Computed values

When BaPBiO6 (P312) is calculated with DFT-PBEsol, the lowest optical phonon at the zone centre (negative if imaginary) is 92.63 cm⁻¹, the mean electronic relative permittivity is 4.442, the long-wavelength refractive index (mean over directions) is 2.108 and the birefringence (extraordinary less ordinary index) is -0.423.